Simulation summary

Within r²SCAN, orthorhombic CaIr₃Si₂ (Imma) is found to have a L* (CIELAB colour) of 70, an a* value of 7, a colour coordinate b* of -5 and a CIELAB chroma C* of 9. Within r2SCAN+rVV10, monoclinic Sc₂YN₃ (P2₁/m) (remark: doubtful) is found to have an electron effective mass m* of 0.23 m_0. tetragonal Hg₂GeSe₄ (I-4) was studied in r2SCAN+rVV10, where its band gap pressure coefficient equals 4.2 meV/GPa, its calculated band gap volume deformation potential equals -0.16 eV, its calculated a_V (lowest direct gap) equals -0.16 eV and its bulk modulus of elasticity equals 38.1 GPa. TiMnSi (Pnma) was studied in r²SCAN, where its Mn quadrupolar coupling magnitude equals 14.2 MHz, its position of the highest-frequency peak in the manganese NQR spectrum equals 3.93 MHz, its electric field gradient V_zz at Si equals -0.89 ×10²¹ V/m² and its η of the EFG at Si equals 0.78. CsNaTeCl6 (P312) was studied in r2SCAN+rVV10, where its electron effective mass m* equals 2.70 m_0. tetragonal NiPt (P4/nmm) was studied in r²SCAN, where its Ni-3d N(E_F) per eV per Ni atom equals 0.87 and its Pt-5d N(E_F) per eV per Pt atom equals 0.63. Within r2SCAN+rVV10 shifted to the HSE06 gap, rhombohedral RbNaIn₂Br₆ (R3) is found to have a long-wavelength refractive index of 2.02, an ion-clamped dielectric constant of 4.06, a n at 589 nm of 2.33, a Δn (long-wavelength limit) of 0.066, a birefringence (λ = 589 nm) of 0.215 and a direct absorption edge (α = 1 μm⁻¹) of 2.37 eV. Within r²SCAN, monoclinic NaSb (P2₁/c) is found to have a formation energy per atom of -0.46 eV/atom. When it is measured, the formation enthalpy is -15.8 kcal/mol, or -0.343 eV/atom (monoclinic, 298 K). A Na antisite on the Cd site in Suzuki phase Na₆CdCl₈ was studied in r2SCAN with HSE06 band edges (remark: further charges may be stable), where its ZPL (e⁻ capture at q = 0) equals 3.80 eV, its Franck–Condon relaxation energy on electron trapping by the 0 charge state equals 1.82 eV, its average phonon energy ⟨ħω⟩ for electron trapping at a defect of charge 0 equals 26 meV, its S (Huang–Rhys, lower bound) for e⁻ capture at q = 0 equals 71.3, its classical electron capture barrier ΔE_b (initial charge 0) equals 0.53 eV and its emission peak energy for radiative electron capture in charge state 0 equals 1.97 eV. Within r²SCAN, the (001) tetragonal Pd₆ZnBi surface (P4/mmm) is found to have a surface energy γ of 1.19 J/m². Within r2SCAN+U, the (201) cubic NaBi₂SbO₆ surface (Pa-3) is found to have a surface energy γ of 1.03 J/m². Within r2SCAN+U, 4H-barium manganite is found to have an energy separation to the next valence band of the same spin of 0.12 eV.